DFT results

| Compound | Symmetry | Case | Method | Remark | Result |
|---|---|---|---|---|---|
| TiTa$_{5}$ | Cmmm, No. 65 | - | r2SCAN | - | resistivity times mean free path along worst axis 9.04 ×10⁻¹⁶ Ω m² |
| Gd3Pd2 | P21/c | - | r2SCAN | - | states at the Fermi level per eV per atom of its element (Gd 5d) 0.86; states at the Fermi level per eV per atom of its element (Gd 4f) 0.043; states at the Fermi level per eV per atom of its element (Pd 4d) 0.11 |
| ZrTiAg | I4mm | - | PET-OMat-S (machine-learned potential) | without LO-TO splitting | highest zone-center phonon frequency 247 cm-1 |
| BaCd$_{2}$Ge$_{2}$ | I4/mmm, No. 139 | holes | r²SCAN + SOC | The undoped crystal's own electrons and holes change the coefficient by 10 μV/K or more up to 10²¹ per cm³ at 300 K, up to 10²¹ at 600 K and up to 10²¹ at 900 K, and the second set's often at heavier doping and lower temperature too. Those values, of which some even have their sign reversed, hang on the overlap, and on giving electrons and holes the same relaxation time. r2SCAN can close a real gap | Seebeck coefficient at 300 K (doping 1e+18 per cm³) 2 μV/K; Seebeck coefficient at 300 K (doping 1e+19 per cm³) 2 μV/K; Seebeck coefficient at 300 K (doping 1e+20 per cm³) 4 μV/K; Seebeck coefficient at 300 K (doping 1e+21 per cm³) 7 μV/K |
| Ce$_{3}$Y$_{2}$ThS$_{6}$ | C2/m, No. 12 | - | HSE06 | - | calculated band gap 0.0 eV |
| InAl$_{4}$Sb$_{5}$ (010) | Imm2, No. 44 | AlSb termination above AlSb, AlSb and AlSb and, on the other side, InSb termination above AlSb | r²SCAN+rVV10 | - | mean surface energy 0.68 J/m²; empty surface states below conduction bottom 0.51 eV; mean tensile surface stress averaged over directions 0.5 N/m |
| bilayer with WTeSe on top of MoSe$_{2}$ | - | - | HSE06 with r²SCAN's spin-orbit shift | - | calculated lower sheet's gap 1.79 eV; calculated upper sheet's gap 1.49 eV |
| K$_{3}$Ag$_{2}$F$_{7}$ | Ccce, No. 68 | - | r2SCAN | - | absorption of a small sphere in water (400 to 700 nm) 7.4 μm²/μm³; absorption of a small sphere in water (700 to 1350 nm) 53 μm²/μm³ |
| AgCu2PS4 | Pmn21 | Pb substituting for Cu, 1 in 8 | HSE12 | doubtful | calculated widest gap near the Fermi level 1.102 eV |
| NpBr4F | I4/m | - | r²SCAN+rVV10 | - | electron density of states mass 6.6 m_e; effective density of conduction states at 300 K 4.3e+20 per cm³; distance to the next conduction band of its spin 0.00 eV; distance to the conduction bottom of the other spin 0.73 eV; hole mass 3.3 m_e; hole density of states mass 2.8 m_e |
| RbGaO$_{2}$ | Pbca, No. 61 | - | r2SCAN | - | mean Bader basin volume (Rb) 23.4 Å³; mean Bader basin volume (Ga) 8.8 Å³; mean Bader basin volume (O) 16.3 Å³ |
| CaCu$_{2}$O$_{4}$ | I4$_{1}$/a, No. 88 | Cu$_{\mathrm{i}}$, in equilibrium with the host's decomposition products | r²SCAN with HSE06 band edges | - | formation energy with Fermi level in mid gap 1.98 eV |